Simulation summary

| Formula | Space group | Theory | Result |
|---|---|---|---|
| FePd15Cu4 | P4/mmm | r2SCAN | unit cell volume (Z = 1) 283.8 Å³ |
| Co6FeNi | Cmmm, No. 65 | r2SCAN | unit-cell volume (16 atoms) 174.6 Å³ |
| Zn2PdNb | P4/mmm, No. 123 | r2SCAN | unit cell volume 59.68 Å³; number of atoms in the cell 4 |
| RbB2F7 | Cm, No. 8 | r²SCAN+rVV10 | unit cell volume 303.2 Å³; number of atoms in the cell 20 |
| AlTi4N3 | P63/mmc, No. 194 | GFN1-xTB (tight binding) | unit cell volume (16 atoms) 163.9 Å³ |
| GaAg3BaSe4 | C2/m, No. 12 | r2SCAN | volume of the conventional unit cell (36 atoms) 889.9 Å³; volume per atom 24.72 Å³ |
| monoclinic AlGaO3 | - | PET-OMAD-S+D3(BJ) (machine-learned potential) | volume of the conventional unit cell 194.8 Å³; number of formula units Z 4; volume per atom 9.740 Å³ |
| Sc2Pd3Au4 | C2/m | HSE06 | cell volume V 304.8 Å³; number of formula units Z 2 |
| Al9Cu2Sr | P6/mmm, No. 191 | r2SCAN | unit cell volume 217.5 Å³; number of formula units Z 1 |
| Sb2CrO2S3 | I4/mmm, No. 139 | BEEF-vdW | unit cell volume 266.1 Å³; number of formula units Z 2 |
| LuO2 | C2/m | r2SCAN | unit cell volume (Z = 4) 145.2 Å³ |
| ordered MgSe0.1S0.1Te0.8 | C222, No. 21 | HSE06 | unit-cell volume 1263 Å³; number of atoms in the cell 40 |
| Ga5N2P3 | R3m | r2SCAN | volume of the unit cell (hexagonal axes) 495.8 Å³; number of atoms in the cell 30 |
| VLuB4 | Pbam, No. 55 | PBE | volume of the unit cell 232.1 Å³; number of formula units Z 4 |
| TcLi2I6 | P-31m, No. 162 | r²SCAN+rVV10 | volume of the conventional unit cell 279.5 Å³; number of atoms in the cell 9; volume per atom 31.06 Å³ |
| PdCr | P4/mmm, No. 123 | PET-OMat-S (machine-learned potential) | cell volume V (Z = 1) 27.00 Å³ |
| MnHgS2 | P3m1 | LDA | volume of the conventional unit cell 266.0 Å³; number of atoms in the cell 12 |
| Al2ZnSc | Ama2, No. 40 | r2SCAN | volume of the conventional unit cell (16 atoms) 268.8 Å³ |
| Ca4SiN4 | P21/c, No. 14 | r2SCAN | unit cell volume 534.6 Å³; number of atoms in the cell 36 |
| Nb6CN5 | P-31m, No. 162 | rSCAN | conventional cell volume 128.1 Å³; number of formula units Z 1 |
| TiPbCl6 | R3, No. 146 | rev-vdW-DF2 | unit cell volume (hexagonal axes) 659.9 Å³; number of formula units Z 3; volume per atom 27.50 Å³ |
| SnPbS2 | Pmc21, No. 26 | r²SCAN+rVV10 | conventional cell volume 201.7 Å³; number of atoms in the cell 8 |
| SrMgO4 | P21/c | r2SCAN | unit cell volume (Z = 2) 143.7 Å³ |
| CaPd4Al3 | R-3m | r2SCAN | unit cell volume (hexagonal axes, Z = 3) 405.1 Å³ |
| HgMn2SSe2 | Imm2 | PBE | volume of the conventional unit cell 313.4 Å³; number of atoms in the cell 12 |
| ordered GaSb0.5As1.5 | P3m1, No. 156 | r²SCAN+rVV10 | volume of the unit cell 423.4 Å³; number of atoms in the cell 18 |
| Cd2AsCl | P3m1, No. 156 | PBE | conventional cell volume (Z = 1) 123.7 Å³ |
| In2Au5Pd | Pmm2, No. 25 | MACE-MPA-0 (machine-learned potential) | unit cell volume 148.3 Å³; number of formula units Z 1; volume per atom 18.54 Å³ |
| InP | P4/mmm | r2SCAN | unit cell volume (Z = 1) 43.24 Å³ |
| Sb3S3O | P63/m, No. 176 | r2SCAN | unit-cell volume (Z = 2) 341.5 Å³ |
| ZnCs2SiTe4 | I-42m, No. 121 | LDA | cell volume (Z = 2) 546.1 Å³; volume per atom 34.13 Å³ |
| InNaS2 | R-3m, No. 166 | MACE-MPA-0 (machine-learned potential) | unit cell volume (hexagonal axes, 12 atoms) 258.1 Å³ |